Simulation summary

| Crystal | Space group | Theory | Result |
|---|---|---|---|
| wurtzite BN | - | DFT-r2SCAN | electrons per atom (filled shells, B 2p) 1.3; band centre from the valence band top (filled shells, B 2p) -5.18 eV; electrons per atom (filled shells, N 2p) 4.1; band centre from the valence band top (filled shells, N 2p) -5.10 eV |
| Rb2BeF4 | Pnma, no. 62 | DFT-r2SCAN | electrons per atom (filled shells, Rb 4p) 5.9; band centre from the valence band top (filled shells, Rb 4p) -6.71 eV; electrons per atom (filled shells, F 2p) 5.7; band centre from the valence band top (filled shells, F 2p) -1.03 eV |
| RbSbS2 | P-1, no. 2 | r2SCAN+rVV10 | electrons per atom (filled shells, Rb 4p) 6.0; band centre from the valence band top (filled shells, Rb 4p) -10.15 eV; electrons per atom (filled shells, Sb 5s) 1.8; band centre from the valence band top (filled shells, Sb 5s) -8.16 eV; electrons per atom (filled shells, Sb 5p) 2.5; electrons per atom (filled shells, S 3p) 4.8 |
| C20H14F4N4O2 | P-1, no. 2 | r2SCAN+rVV10 | electrons per atom (filled shells, C 2p) 2.6; band centre from the valence band top (filled shells, C 2p) -4.98 eV; electrons per atom (filled shells, H 1s) 0.7; band centre from the valence band top (filled shells, H 1s) -5.60 eV; electrons per atom (filled shells, O 2p) 4.7; band centre from the valence band top (filled shells, O 2p) -2.41 eV |